With r2SCAN, we obtain for Zr6IrAs2 [#189] a cell volume V of 180.5 Å³ and a number of formula units Z of 1.